Computed values

## La<sub>5</sub>NS<sub>4</sub> (I4/mmm)
PET-OMat-S (machine-learned potential) results
Hill shear modulus: 40.64 GPa
modulus of elasticity (Hill average): 103.8 GPa
C11: 131.8 GPa
C12: 75.92 GPa
C13: 28.58 GPa
C33: 170.5 GPa

## Al<sub>4</sub>Pd<sub>3</sub>Ir (P4/mmm)
MACE-MPA-0 (machine-learned potential) results
Hill shear modulus: 51.45 GPa
modulus of elasticity (Hill average): 140.2 GPa
C11: 213.4 GPa
C12: 147.3 GPa
C13: 156.7 GPa
C33: 186.2 GPa

## Pb<sub>2</sub>Mn (I4/mcm)
MACE-MPA-0 (machine-learned potential) results
remark: not the ground state
Hill shear modulus: 15.82 GPa
modulus of elasticity (Hill average): 42.41 GPa
C11: 63.60 GPa
C12: 35.92 GPa
C13: 33.19 GPa
C33: 67.53 GPa

## AlCaAsO (P6<sub>3</sub>mc)
SevenNet-0 (machine-learned potential) results
Hill shear modulus: 30.29 GPa
modulus of elasticity (Hill average): 76.70 GPa
C11: 97.45 GPa
C12: 34.75 GPa
C13: 32.80 GPa
C33: 96.34 GPa

## Ni4Ga4SiGe (C2/m)
SevenNet-0 (machine-learned potential) results
Hill shear modulus: 30.62 GPa
modulus of elasticity (Hill average): 85.35 GPa
maximum zone-centre phonon frequency ω<sub>max</sub> of the modelled cell: 342.5 cm^-1
formation energy referenced to the P-3m1 phases of Ni<sub>2</sub>Ga<sub>2</sub>Ge and Ni<sub>2</sub>Ga<sub>2</sub>Si: -1.700 meV per atom
Hill-averaged Poisson ratio: 0.394
longitudinal sound speed in the polycrystalline material: 4.855 km/s

## Fe<sub>5</sub>Mo (C2/m)
PET-OMat-S (machine-learned potential) results
Hill shear modulus: 78.82 GPa
modulus of elasticity (Hill average): 205.2 GPa
Hill-averaged Poisson ratio: 0.301
longitudinal sound speed in the polycrystalline material: 5.698 km/s
polycrystalline shear wave velocity: 3.037 km/s
Debye temperature Θ<sub>D</sub> from the average sound velocity: 439.4 K

## Pb<sub>2</sub>Mg<sub>4</sub>Se<sub>5</sub>S (C2/m)
MACE-MPA-0+D3(BJ) (machine-learned potential) results
Hill shear modulus: 34.71 GPa
modulus of elasticity (Hill average): 87.71 GPa
maximum zone-centre phonon frequency ω<sub>max</sub> of the modelled cell: 313.9 cm^-1
formation energy referenced to the P-3m1 phases of Mg<sub>2</sub>PbS<sub>3</sub> and Mg<sub>2</sub>PbSe<sub>3</sub>: 4.046 meV per atom
Hill-averaged Poisson ratio: 0.263
longitudinal sound speed in the polycrystalline material: 4.315 km/s

## VFe4AlSi2 (R-3m), R-3m order with 50% unlike pairs
MACE-MPA-0 (machine-learned potential) results
Hill shear modulus: 128.1 GPa
modulus of elasticity (Hill average): 330.2 GPa
C11: 437.6 GPa
C12: 182.4 GPa
C13: 162.5 GPa
C33: 457.2 GPa

## KGaSn (P63/mmc)
BEEF-vdW results
remark: doubtful: the smearing may have much effect on the result
Hill shear modulus: 14.18 GPa
modulus of elasticity (Hill average): 34.73 GPa
C11: 63.85 GPa

## RuBiSb (P21/c)
PBEsol results
Hill shear modulus: 68.77 GPa
modulus of elasticity (Hill average): 172.7 GPa
Hill-averaged Poisson ratio: 0.255
longitudinal sound speed in the polycrystalline material: 4.412 km/s
polycrystalline shear wave velocity: 2.529 km/s
Debye temperature Θ<sub>D</sub> from the average sound velocity: 297.5 K

## Pb<sub>2</sub>Te<sub>3</sub> (C2/c)
PET-OMAD-S (machine-learned potential) results
Hill shear modulus: 14.43 GPa
modulus of elasticity (Hill average): 37.36 GPa
Hill-averaged Poisson ratio: 0.294
longitudinal sound speed in the polycrystalline material: 2.481 km/s
polycrystalline shear wave velocity: 1.339 km/s
Debye temperature Θ<sub>D</sub> from the average sound velocity: 138.9 K

## TlLi<sub>2</sub>SbO<sub>4</sub> (I-42m)
GAM results
Hill shear modulus: 16.41 GPa
modulus of elasticity (Hill average): 43.92 GPa
C11: 71.77 GPa
C12: 43.76 GPa
C13: 32.81 GPa

## Rb3ClBr2 (P-3m1)
LDA results
Hill shear modulus: 8.77 GPa
modulus of elasticity (Hill average): 22.92 GPa
C11: 31.76 GPa
C12: 11.31 GPa
C13: 16.80 GPa

## SnSi<sub>7</sub>C<sub>8</sub> (P-4m2)
PET-OMAD-S+D3(BJ) (machine-learned potential) results
Hill shear modulus: 158.6 GPa
modulus of elasticity (Hill average): 379.8 GPa
C11: 462.4 GPa
C12: 34.02 GPa
C13: 133.6 GPa
C33: 354.6 GPa

## alpha-O (C2/m), started as C2/c
rVV10 results
Hill shear modulus: 1.88 GPa
modulus of elasticity (Hill average): 5.05 GPa
highest spin moment of any atom: 0.644 Bohr magnetons
relative energy E<sub>rel</sub> (reference: C2/m structure): -0.01 meV per atom
Hill-averaged Poisson ratio: 0.344

## Pd<sub>2</sub>Ti<sub>5</sub> (I4/mmm)
PET-OMat-S (machine-learned potential) results
Hill shear modulus: 30.07 GPa
modulus of elasticity (Hill average): 83.08 GPa
C11: 129.7 GPa
C12: 116.3 GPa
C13: 100.7 GPa
C33: 157.4 GPa

## Al<sub>2</sub>CuAsSe<sub>2</sub> (I-4m2)
PET-OMAD-S (machine-learned potential) results
Hill shear modulus: 28.06 GPa
modulus of elasticity (Hill average): 74.24 GPa
C11: 117.2 GPa
C12: 37.80 GPa
C13: 57.51 GPa
C33: 89.93 GPa

## GaKSiSeS<sub>3</sub> (P1)
SevenNet-l3i5 (machine-learned potential) results
Hill shear modulus: 7.70 GPa
modulus of elasticity (Hill average): 20.77 GPa
Hill-averaged Poisson ratio: 0.349
longitudinal sound speed in the polycrystalline material: 3.556 km/s
polycrystalline shear wave velocity: 1.713 km/s
Debye temperature Θ<sub>D</sub> from the average sound velocity: 188.3 K

## Au<sub>5</sub>Mo (Cmmm)
PET-OMat-S (machine-learned potential) results
remark: not the ground state
Hill shear modulus: 26.13 GPa
modulus of elasticity (Hill average): 73.80 GPa
Hill-averaged Poisson ratio: 0.412
longitudinal sound speed in the polycrystalline material: 3.216 km/s
polycrystalline shear wave velocity: 1.244 km/s
Debye temperature Θ<sub>D</sub> from the average sound velocity: 161.1 K

## Sn<sub>12</sub>Cr (Im-3)
SevenNet-l3i5 (machine-learned potential) results
Hill shear modulus: 3.73 GPa
modulus of elasticity (Hill average): 10.83 GPa
C11: 43.53 GPa
C12: 35.72 GPa
C44: 3.61 GPa
Hill-averaged Poisson ratio: 0.453

## LiRhPdZn (F-43m)
PET-OMAD-S (machine-learned potential) results
Hill shear modulus: 51.67 GPa
modulus of elasticity (Hill average): 137.8 GPa
C11: 175.3 GPa
C12: 118.9 GPa
C44: 77.44 GPa
Hill-averaged Poisson ratio: 0.333

## IrFeSe<sub>3</sub> (Cmc2<sub>1</sub>)
SevenNet-l3i5 (machine-learned potential) results
Hill shear modulus: 43.40 GPa
modulus of elasticity (Hill average): 116.9 GPa
Hill-averaged Poisson ratio: 0.346
longitudinal sound speed in the polycrystalline material: 4.468 km/s
polycrystalline shear wave velocity: 2.167 km/s
Debye temperature Θ<sub>D</sub> from the average sound velocity: 279.6 K

## Pd<sub>4</sub>Pt<sub>4</sub>Mg (I4/mmm)
MACE-MPA-0 (machine-learned potential) results
Hill shear modulus: 61.84 GPa
modulus of elasticity (Hill average): 166.2 GPa
C11: 265.2 GPa
C12: 107.7 GPa
C13: 156.1 GPa
C33: 221.8 GPa

## Nb<sub>2</sub>TaN<sub>3</sub> (R32)
PBEsol results
Hill shear modulus: 237.3 GPa
modulus of elasticity (Hill average): 579.5 GPa
C11: 625.5 GPa
C12: 219.4 GPa
C13: 151.9 GPa
C33: 825.5 GPa

## Al<sub>6</sub>RuCo (R3m)
SevenNet-0 (machine-learned potential) results
Hill shear modulus: 25.96 GPa
modulus of elasticity (Hill average): 70.70 GPa
C11: 135.1 GPa
C12: 74.68 GPa
C13: 61.09 GPa
C33: 109.9 GPa

## Zn<sub>3</sub>Pt<sub>5</sub> (R-3m)
PET-MAD-S 1.6 (machine-learned potential) results
Hill shear modulus: 66.54 GPa
modulus of elasticity (Hill average): 178.6 GPa
C11: 278.0 GPa
C12: 134.4 GPa
C13: 142.9 GPa
C33: 302.0 GPa

## AlGaBSb<sub>3</sub> (Imm2)
LDA results
Hill shear modulus: 41.55 GPa
modulus of elasticity (Hill average): 103.6 GPa
Hill-averaged Poisson ratio: 0.246
calculated Vickers hardness (empirical relation): 6.274 GPa
longitudinal sound speed in the polycrystalline material: 4.787 km/s

## Ag<sub>2</sub>Ge<sub>4</sub>O<sub>9</sub> (Pca2<sub>1</sub>)
SevenNet-0 (machine-learned potential) results
Hill shear modulus: 23.09 GPa
modulus of elasticity (Hill average): 58.19 GPa
Hill-averaged Poisson ratio: 0.260
longitudinal sound speed in the polycrystalline material: 3.577 km/s
polycrystalline shear wave velocity: 2.037 km/s
Debye temperature Θ<sub>D</sub> from the average sound velocity: 287.1 K

## GaZn<sub>4</sub>Ge (Pmmm)
PET-OMat-S (machine-learned potential) results
remark: doubtful: it relaxed to a cell whose proportions differ from the given one's by over 8%
Hill shear modulus: 11.66 GPa
modulus of elasticity (Hill average): 32.83 GPa
Hill-averaged Poisson ratio: 0.408
longitudinal sound speed in the polycrystalline material: 3.388 km/s
polycrystalline shear wave velocity: 1.334 km/s
Debye temperature Θ<sub>D</sub> from the average sound velocity: 174.8 K

## ThK<sub>4</sub>S<sub>4</sub> (C2/m)
r2SCAN results
Hill shear modulus: 11.09 GPa
modulus of elasticity (Hill average): 28.56 GPa
Hill-averaged Poisson ratio: 0.288
longitudinal sound speed in the polycrystalline material: 3.607 km/s
polycrystalline shear wave velocity: 1.969 km/s

## TaAlTiNaO<sub>6</sub> (R3)
PBEsol results
Hill shear modulus: 70.16 GPa
modulus of elasticity (Hill average): 178.4 GPa
highest spin moment of any atom: 0.554 Bohr magnetons
formation energy referenced to the R-3 phases of NaAl<sub>2</sub>TaO<sub>6</sub> and NaTi<sub>2</sub>TaO<sub>6</sub>: 20.14 meV per atom
Hill-averaged Poisson ratio: 0.271
longitudinal sound speed in the polycrystalline material: 6.428 km/s

## Ti<sub>2</sub>SnTe<sub>6</sub> (C2/m)
rVV10 results
Hill shear modulus: 10.36 GPa
modulus of elasticity (Hill average): 27.87 GPa
Hill-averaged Poisson ratio: 0.345